{"formula": "Nb1 Rh2", "sg": "P6_3/mmc", "xc": "r2SCAN", "unit cell volume (12 atoms) [Å³]": 185.5}
{"formula": "LiVO2", "sg": "R3m", "xc": "LDA", "remark": "doubtful", "unit cell volume (hexagonal axes) [Å³]": 97.95, "number of formula units Z": 3}
{"formula": "In1 Nb1 O3", "sg": "R-3", "xc": "r2SCAN", "unit cell volume (hexagonal axes, Z = 6) [Å³]": 530.7, "volume per atom [Å³]": 17.69}
{"formula": "FeSi-type osmium monosilicide", "xc": "r2SCAN", "unit cell volume (8 atoms) [Å³]": 108.2, "volume per atom [Å³]": 13.52}
{"formula": "germanium monoxide", "sg": "P2_12_12_1", "xc": "r2SCAN", "unit cell volume [Å³]": 246.7, "number of formula units Z": 8}
{"formula": "F7 Fe2 K1 Rb2", "sg": "I4/mmm", "xc": "PBE+U", "unit cell volume (Z = 2) [Å³]": 400.6, "volume per atom [Å³]": 16.69}
{"formula": "O3 V5 Zr1", "sg": "P31m", "xc": "r2SCAN", "unit cell volume [Å³]": 102.2, "number of atoms in the cell": 9}
{"formula": "Ge1 Sn7", "sg": "P-43m", "xc": "GFN1-xTB (tight binding)", "unit cell volume [Å³]": 261.3, "number of atoms in the cell": 8}
{"formula": "Ag1 Ba2 Pt3 Sn4", "sg": "P-4m2", "xc": "HSE06", "unit cell volume (Z = 1) [Å³]": 246.0}
{"formula": "Au1 Ta3", "sg": "P4mm", "xc": "r2SCAN", "unit cell volume [Å³]": 213.4, "number of atoms in the cell": 12}
{"formula": "Bi1 Sb3 Se1 Te5", "sg": "R3m", "xc": "vdW-DF2", "unit cell volume (hexagonal axes, 30 atoms) [Å³]": 1119}
{"formula": "α-NbPd3", "xc": "SOGGA", "unit cell volume [Å³]": 118.4, "number of formula units Z": 2}